DFT results

1. beta-cristobalite SiO2 (I-42d), +1.5% biaxial strain in the (100) plane: DFT (r2SCAN) (remark: doubtful) (100) out-of-plane strain 0.491 %